Simulation summary

An oxygen divacancy in wurtzite beryllium monoxide in P6₃mc was studied in HSE06 (remark: v_O–v_O(+4) may not be converged), where its metastable transition level above valence band (+4/+3) equals 2.88 eV and its metastable transition level below conduction band (+4/+3) equals 6.70 eV.
Within HSE06, a F substitutional on O paired with an In vacancy in cubic indium sesquioxide (remark: the host may rearrange around F_O–v_In(+1)) is found to have a metastable transition level above valence band (+1/0) of 1.87 eV and a metastable transition level below conduction band (+1/0) of 0.73 eV.